Crystal; Symmetry; Case; Functional; Remark; Result; observed
Cu2ZnSiSeS3; Cm; -; r²SCAN shifted to the HSE06 gap; -; "calculated onset energy in excess of the band gap Eg 0.10 eV; absorption threshold for vertical transitions at α = 10 μm⁻¹ 3.41 eV; direct absorption coefficient at 589 nm 0.00 per μm; theoretical maximum power conversion efficiency of a 0.5 μm thick solar cell from direct absorption 13.5 %"; -
cesium cadmium nitrite; R3; -; r²SCAN; -; "frequency of the strongest IR mode 1293 1/cm; highest infrared intensity among the vibrational modes 1723 km/mol; total infrared intensity 3542 km/mol; highest LO frequency of the IR-active modes 1400 1/cm"; -
AlCr3Mn2S8; R-3m; -; r²SCAN; -; magnetization M 0.0 μB/atom; -
AgHfTi2; P4/mmm; -; r²SCAN; -; average interband ε₂ between 800 and 2500 nm 44; -
Ir6Nb4Ta3; R-3m; -; r²SCAN; -; calculated energy gap 0.0 eV; -
O2Sb2Sr2Te3; C2/m; -; r²SCAN+rVV10; has imaginary modes; "largest imaginary phonon frequency -11 1/cm; frequency of the highest phonon mode 595 1/cm; frequency of the highest longitudinal optical (LO) mode at the Γ point 590 1/cm"; -
B2IrNb2; P4/mbm; -; r²SCAN; -; "unscreened Drude plasma energy 3.60 eV; solar absorptance at zero transmittance 46 %; light transmittance τv of a 10 nm layer 20 %; width of the energy range where the principal components of Re ε differ in sign 0.00 eV; average interband ε₂ between 800 and 2500 nm 32"; -
Y2O2BrI; P4mm; sheet, 1 layer; r²SCAN+D3(BJ); -; conduction-band effective mass 2.68 mₑ; -
Ba2In3Mg; Fmmm; -; r²SCAN; -; "real dielectric function ε1(633 nm) -4.4; imaginary part of the relative permittivity at 633 nm 13"; -
F7Gd2Na; R-3m; -; r²SCAN; -; magnetization M 0.0 μB/atom; -
Nb4O5; P42/nmc; substitutional Bi impurity at the Nb site, 1 of 16 replaced; HSE06; doubtful: it includes the strain energy of another functional's geometry; substitutional energy 5.3 eV; -
Ba2LaO6Ru; P-1; under an applied pressure of 8 GPa; MS-B86bl; not the ground state; magnetization M 0.3 μB/atom; -
CuGeHf; P4/nmm; -; HSE06; -; mean density of states in a window of roughly ±0.2 eV centred on EF 0.263 states/eV per atom; -
GaMnPt5; P4/mmm; -; r²SCAN; -; "distance between the nearest platinum and gallium atoms 2.55 angstrom; distance between the nearest manganese and platinum atoms 2.76 angstrom"; -
C2FKO6Pb2; P63/mmc; -; r²SCAN+rVV10; -; bulk modulus B 60 GPa; -
Ca3Fe2O12Si3; Ia-3d; -; vdW-DF-cx; -; calculated smallest valence-to-conduction band separation at the same k-point 1.01 eV; -
Li6Be3(BO3)4; P-1; -; r²SCAN; -; "elastic modulus c11 242 GPa; elastic modulus c12 60.4 GPa; elastic modulus c13 71.4 GPa; elastic modulus c22 143 GPa; elastic modulus c23 85.3 GPa; elastic modulus c33 185 GPa"; -
AuCa2Pd2; Immm; -; r²SCAN; -; "width of the energy range where the principal components of Re ε differ in sign 0.00 eV; average interband ε₂ between 800 and 2500 nm 21"; -
CrRu2; C2/m; -; PET-OMat-S (machine-learned potential); -; lowest optical phonon frequency at Γ (imaginary shown as negative) 117.2 1/cm; -
Nb12MoO33; P1; -; r²SCAN; signs depend on the cell's orientation; "Pockels coefficient r51 -0.01 pm/V; Pockels coefficient r43 0.01 pm/V; Pockels coefficient r13 0.01 pm/V; Pockels coefficient r22 -0.01 pm/V; Pockels coefficient r23 -0.01 pm/V; Pockels coefficient r33 0.00 pm/V"; -
CaFe2O14P4; P-1; -; r²SCAN+U; -; "elastic modulus c45 14.8 GPa; elastic modulus c46 1.7 GPa; elastic modulus c56 9.9 GPa"; -
Mn2AuC; R-3m; -; r²SCAN; -; "distance between the nearest manganese and carbon atoms 2.01 angstrom; distance between the nearest manganese and gold atoms 2.78 angstrom"; -
rocksalt rubidium chloride; Fm-3m; -; B3LYP; -; "polycrystalline shear modulus G 7.90 GPa; E (polycrystalline average) 20.0 GPa; ν (polycrystalline) 0.264; elastic constant C11 31.5 GPa; elastic constant C12 5.4 GPa; elastic constant C13 5.4 GPa"; shear modulus 7.69 GPa (rock salt, 300 K, Hill average of single-crystal elastic constants, resonance), Young's modulus 21 GPa (cubic, polycrystal, 293 K), Poisson's ratio 0.295 (rock salt, 298 K, Hill average of single-crystal elastic constants, ultrasonic pulse), C11 36.09 GPa (single crystal, 304 K), C12 6.47 GPa (295 K)
(11-20)-oriented Bi3O6Sc surface; R-3; -; r²SCAN; with the NH3 split; NH3 adsorption energy at a metal or metalloid cation site -0.22 eV; -